DFT results

At the Boltzmann equation in PET-MAD, on a structure that the potential relaxed and DFT didn't level, K₂MgBr₄ (Fd3̄m) (temperature: 300) shows an average fractional linewidth Γ/ω at T = 300 K from the phonon BTE with an ML potential of 4.64 %.
According to Boltzmann equation in PET-MAD, on a structure that the potential relaxed and DFT didn't, Cs2SnTe3 (P21/c) (temperature: 300) has an average fractional linewidth Γ/ω at T = 300 K from the phonon BTE with an ML potential of 8.27 %.